r²SCAN with HSE06 band edges gives a Co-on-Ga substitution (CoGa) in rhombohedral indium gallium zinc oxide (R3m, no. 160) a transition level ε(1+/2+) measured from the VBM of 0.45 eV, a transition level ε(1+/2+) measured down from the CBM of 2.56 eV, a transition level ε(0/1+) measured from the VBM of 1.18 eV, a transition level ε(0/1+) measured down from the CBM of 1.83 eV, a transition level ε(1-/0) measured from the VBM of 2.49 eV and a transition level ε(1-/0) measured down from the CBM of 0.52 eV.